Simulation summary

1. orthorhombic Ga3PAs2 (Imm2): DFT (PBEsol) unit cell volume 261.1 Å³, number of atoms in the cell 12
2. tetragonal cobalt distannide (I4/mcm): DFT (PBEsol) unit cell volume (Z = 4) 212.4 Å³
3. LaAg4Al2 (I4/mmm): DFT (r2SCAN) unit cell volume 269.9 Å³, number of formula units Z 2
4. rhombohedral In3AlAs4 (R3m): PET-OMAD-S (machine-learned potential) unit cell volume (hexagonal axes) 644.6 Å³, number of formula units Z 3
5. tetragonal Mo5B2P (I4/mcm): DFT (r2SCAN) unit cell volume (32 atoms) 395.5 Å³
6. FeIr5 (Amm2): DFT (r2SCAN) unit cell volume 167.4 Å³, number of atoms in the cell 12, volume per atom 13.95 Å³
7. cubic VFe2Cd (Fm-3m): DFT-LDA unit cell volume 197.1 Å³, number of formula units Z 4
8. monoclinic Sr3Cu4Tc2O5S4 (C2/m): DFT (r2SCAN) unit cell volume 553.7 Å³, number of atoms in the cell 36